{"formula": "cubic TiPdNiGa", "sg": "No. 216", "xc": "r2SCAN", "electronic density of states near the Fermi level (within about 0.2 eV) [states/eV per atom]": 0.790, "avg. Fermi velocity vF [10⁵ m/s]": 3.021, "GH [GPa]": 31.45, "polycrystalline Young's modulus (Hill) [GPa]": 89.10, "elastic tensor component C11 [GPa]": 188.7, "elastic tensor component C12 [GPa]": 171.6}
{"formula": "trigonal Cs₂TeO₃", "sg": "No. 150", "xc": "r2SCAN", "no": 1.709, "refractive index nc (E ∥ c)": 1.672}
{"formula": "fcc Ni (111)/L12 Ni₃Si (111)", "xc": "r²SCAN+rVV10", "work of separation [J/m²]": 4.80, "shortest nearest-neighbor distance across the interface [Å]": 2.43, "contact potential difference Φ(Ni) − Φ(Ni₃Si) [eV]": -0.176}
{"formula": "Cs3Cu2Cl7", "sg": "Ccce", "xc": "r²SCAN+U+rVV10", "energy above the convex hull [meV per atom]": 3, "theoretical density [g cm⁻³]": 3.77}
{"formula": "a-SiLaOx (Si:La = 74:26)", "xc": "r2SCAN", "remark": "a learned potential made the glass", "static relative permittivity εr": 8.361}
{"formula": "K3RuO3", "sg": "P42/mnm", "xc": "r2SCAN", "net spin moment [μB per atom]": 0.00}
{"formula": "ScSi on 4H-SiC(000-1)", "xc": "r2SCAN", "γ_int [J/m²]": 1.97}
{"formula": "tetragonal Cd₄ZnO₅", "sg": "No. 79", "xc": "r2SCAN", "modulus of rigidity [GPa]": 52.2, "Young's modulus [GPa]": 140, "negative ratio of transverse to axial strain": 0.34, "theoretical density [g cm⁻³]": 7.96, "K [GPa]": 144, "universal anisotropy index A^U": 0.16}